monoclinic WRuN2 in Cc by PET-OMat-S (machine-learned potential) => cell volume 339.4 Å³, number of atoms in the cell 32
tetragonal Ca6SnGeO2 in P4/mmm by LDA => unit cell volume 205.9 Å³, number of formula units Z 1
monoclinic ordered HgSe0.75Te0.25 in Cm by PET-MAD-S 1.6 (machine-learned potential) => unit cell volume 499.2 Å³, number of atoms in the cell 16, volume per atom 31.20 Å³
trigonal H2Hg2O3 in P-3m1 by r2SCAN+D3(BJ) => volume of the unit cell 83.21 Å³, number of atoms in the cell 7, volume per atom 11.89 Å³